* BaCo3(CO3)4 (R3, rhombohedral): r²SCAN+U unit cell volume (hexagonal axes) 661.2 Å³, number of atoms in the cell 60